[r2SCAN+rVV10] a-Si–Al–O–N (22.1 at.% Si, 18.1 at.% Al, 36.5 at.% O and 23.3 at.% N) (remark: a learned potential made the glass): ρ = 2.925 g cm⁻³, tensile modulus = 167.137 GPa, average cation coordination number = 4.160, mean bond length = 1.759 Å, formation energy per atom = -2.256 eV per atom
[r2SCAN+rVV10] a-GeAsSe (atomic ratio Ge:As:Se = 13:38:49) (remark: a learned potential made the glass): ρ = 4.417 g cm⁻³, tensile modulus = 17.278 GPa, average CN = 2.643, mean bond length = 2.428 Å, formation energy per atom = -0.065 eV per atom
[HSE06] chalcopyrite zinc silicon phosphide, phosphorus interstitial: (2+/+) charge transition level above the VBM = 0.08 eV, (2+/+) charge transition level below the CBM = 1.90 eV, (+/0) charge transition level above the VBM = 0.98 eV, (+/0) charge transition level below the CBM = 1.01 eV, (0/−) charge transition level above the VBM = 1.31 eV, (0/−) charge transition level below the CBM = 0.67 eV
[OFR2] Mo3PtS7Te (Pm), +2.4% uniaxial strain along [100], other dimensions held (remark: doubtful: the average over energy may be far from the value at the Fermi level itself, and can even change the other way): density of states N(E) averaged over approximately EF ± 0.4 eV = 0.159 states/eV per atom
[r2SCAN+rVV10 with HSE06 band edges] Ar(100)/polar orthorhombic ZrO2(100) heterointerface: band offset VBM(Ar) − VBM(ZrO2) = -2.83 eV, band offset CBM(Ar) − CBM(ZrO2) = 2.08 eV
[r2SCAN] ZnAs2O4 (P42/mbc), at 300 K: lattice thermal conductivity along the a axis = 1.9 W/m-K, lattice contribution to the b-axis thermal conductivity = 1.9 W/m-K, lattice thermal conductivity κl in the c direction = 5.2 W/m-K
[r2SCAN+rVV10 with HSE06 band edges] LaGaTe2 (P21/m), N on Te's site, site 2e at 0.7 0.25 0.42, in the growth that favours it most: formation energy for EF in the middle of the band gap = 2.52 eV
[r2SCAN] SnAu3Ba2Ge4 (#115): ρλ figure of merit along the worst transport axis = 63.8 ×10⁻¹⁶ Ω m²
[r2SCAN] Ir0.492Pd0.508 (#225), random-alloy phase: mean separation between nearest-neighbor iridium atoms = 2.70 Å, mean nearest-neighbour Ir–Pd distance = 2.75 Å, mean separation between nearest-neighbor palladium atoms = 2.74 Å
[HSE06] a-Si–Y–La–O (17.2 at.% Si, 16.5 at.% Y, 2.9 at.% La and 63.4 at.% O) (remark: a learned potential made the glass): calculated band gap (tail states included) = 5.630 eV
[r2SCAN+U] VSnZnF6 (#163): calculated direct band gap deformation potential ∂Eg,dir/∂ln V = -0.58 eV, slope of ln(magnetic moment) vs. ln(volume) = 0.01, B = 70.9 GPa
[r2SCAN with spin–orbit coupling] silicon disulfide (#14), mobile electrons: Seebeck coefficient α for a doping density of 1e+18/cm³ at 600 K = -569 uV/K, Seebeck coefficient α for a doping density of 1e+19/cm³ at 600 K = -375 uV/K, Seebeck coefficient α for a doping density of 1e+20/cm³ at 600 K = -210 uV/K, Seebeck coefficient α for a doping density of 1e+21/cm³ at 600 K = -109 uV/K
[r2SCAN] NdHF10B2 (#11) (remark: 4f levels left out): E above hull = 0.0 meV atom⁻¹, mass density = 3.52 g cm⁻³
[r2SCAN] FrLa(CO3)2 (C2/c): electron effective mass mn* (density of states) = 2.3 m₀, Nc at 300 K = 8.9e+19 per cm³, energy of the next conduction band above the lowest one = 0.13 eV, effective mass of holes = 5.3 m₀, m*_DOS,h = 7.2 m₀, 300 K effective density of valence-band states NV = 4.9e+20 per cm³
[vdW-DF2] Pb2HgI2Cl2 (#8): volume = 41.9 Å³ per atom
[r2SCAN+U] Rb4Fe2O5 (C2/c): C11 = 54.8 GPa, C12 = 24.4 GPa, C13 = 40.6 GPa, C22 = 71.6 GPa, C23 = 21.0 GPa, C33 = 55.2 GPa